When half-Heusler TiNiGe (F-43m, #216) is calculated with r2SCAN+rVV10, the unit cell volume (Z = 4) is 175.9 Å³.